Simulation summary

At the r²SCAN+rVV10 level, SnBe4S4 (Imm2) shows a total magnetic moment of 0.00 μB/formula unit.
According to r²SCAN, PdTlF3 (Pm-3m) has a total magnetic moment of 2.0 μB/formula unit.
At the r²SCAN+rVV10 level, Al2CO (I-42d) shows a total magnetic moment of 0.00 μB/formula unit.
At the r²SCAN+U+rVV10 level, CuAgKCl5 (C2/c) shows a total magnetic moment of 0.00 μB/formula unit.